First-principles data

| formula | symmetry | method | K_0 [GPa] |
|---|---|---|---|
| InSnBi | R3m | r2SCAN+rVV10 | 33 |
| NdRh2Ge2 | I4/mmm | r2SCAN | 135 |